First-principles data

Within r²SCAN+D3(BJ), InTe [Fm-3m, cubic] is found to have a volume of the unit cell (Z = 4) of 237.0 Å³ and a volume per atom of 29.62 Å³. Zn3SiS2F6 [P-3m1, trigonal] was studied in HSE06+D3, where its volume of the unit cell equals 195.0 Å³ and its number of formula units Z equals 1. BaCu2GaGe [P4/nmm, tetragonal] was studied in r²SCAN, where its volume of the unit cell (10 atoms) equals 201.1 Å³. Within r²SCAN, HfWVC2 [R3m] is found to have a volume of the unit cell (hexagonal axes) of 180.1 Å³ and a number of formula units Z of 3. Within r²SCAN, ScCo2Ge [Fm-3m] is found to have a volume of the unit cell (16 atoms) of 210.6 Å³ and a volume per atom of 13.16 Å³. Within PBEsol, Ta3Nb [Fm-3m] is found to have a volume of the unit cell of 282.2 Å³ and a number of formula units Z of 4. Within r²SCAN, Ta2Ni9Ga [P4/mmm, tetragonal] is found to have a volume of the unit cell (Z = 1) of 140.5 Å³. FeScF6 [R-3, rhombohedral] was studied in r²SCAN+U, where its volume of the unit cell (hexagonal axes, 24 atoms) equals 335.5 Å³. Within r²SCAN+rVV10, Mg7Si2As2 [Fd-3m, cubic] is found to have a volume of the unit cell (88 atoms) of 1941 Å³. Sr2Ir [Fm-3m, cubic] was studied in LDA, where its volume of the unit cell equals 349.7 Å³ and its number of formula units Z equals 4. Li2TaVO6 [R3] was studied in SevenNet-0 (machine-learned potential), where its volume of the unit cell (hexagonal axes) equals 309.3 Å³ and its number of atoms in the cell equals 30. Li2ZnSiSe2S2 [C2, monoclinic] was studied in rev-vdW-DF2, where its volume of the unit cell equals 338.4 Å³ and its number of formula units Z equals 2.